When hexagonal Cd₅Ni₅Sr₂ (P6̄m2) is calculated with PBE, the unit cell volume (12 atoms) is 240.3 Å³.

We ran PBE on orthorhombic Rb₃SbS₄ (Cmc2₁) and found that its unit cell volume (Z = 4) is 1107 Å³.

We ran PET-OMAD-S+D3(BJ) (machine-learned potential) on rhombohedral AlGaO₃ (R3m) (remark: doubtful: it relaxed to a cell whose proportions differ from the given one's by over 8%) and found that its unit cell volume (hexagonal axes) is 145.5 Å³ and its number of formula units Z is 3.

We ran r²SCAN on monoclinic ordered Cs₀.₅Rb₀.₅Si (C2/c) and found that its unit cell volume (32 atoms) is 1198 Å³.

When monoclinic aluminum telluride (Cc) is calculated with PET-MAD-S 1.6 (machine-learned potential), the unit cell volume (20 atoms) is 650.2 Å³.

We ran B1WC on cubic calcium metasilicate perovskite and found that its unit cell volume is 44.98 Å³, its number of atoms in the cell is 5 and its volume per atom is 8.995 Å³.

When rhombohedral CsPS₂ (R3̄m) is calculated with r²SCAN, the unit cell volume (hexagonal axes) is 289.8 Å³ and the number of formula units Z is 3.

We ran PET-OMAD-S (machine-learned potential) on tetragonal ScCsO₂ (P4/nmm) and found that its unit cell volume (Z = 2) is 151.2 Å³.

When rhombohedral triniobium octabromide (R3̄m) is calculated with BLYP (remark: it relaxed far from the starting structure), the unit cell volume (hexagonal axes, Z = 6) is 3375 Å³.

We ran PET-MAD (a learned potential that was trained on r2SCAN), at its own relaxed structure and not DFT's on α-potassium hydrogen difluoride (I4/mcm) and found that its unit cell volume is 212.2 Å³ and its number of formula units Z is 4.

When rhombohedral cesium iodate (R3m) is calculated with HSE06, the unit cell volume (hexagonal axes, Z = 3) is 320.0 Å³.

We ran r2SCAN+rVV10 on orthorhombic Ca₂GeS₄ (Fddd) and found that its unit cell volume is 1382 Å³ and its number of atoms in the cell is 56.